{"formula": "TiWRu6Al4", "sg": "Pmma", "case": "2 + 2 superlattice", "xc": "DFT (r2SCAN)", "mean W–neighbor distance (8 nearest neighbors) [Å]": 2.610}